Q: What does r2SCAN+U give for columbite-type V2NiO6?
A: The ratio of bulk modulus to shear modulus is 2.25, the speed of sound (longitudinal) is 7.47 km/s, the S-wave velocity VS is 3.95 km/s, the average acoustic velocity is 4.42 km/s, the Debye temp. is 613 K and the κ_min is 1.9 W m⁻¹ K⁻¹.

Q: What does DFT-r2SCAN give for In2LaBa [P4/mmm]?
A: The nearest-neighbour bond length d(La–In) is 3.41 Å and the nearest-neighbour bond length d(Ba–In) is 3.73 Å.